Ca$_{2}$RuCoSn$_{4}$ (Amm2) by DFT (PBEsol) => cell volume (Z = 2) 338.5 Å³
Pd2Ga3 (P-3m1) by HSE03 => cell volume (Z = 1) 81.55 Å³, volume per atom 16.31 Å³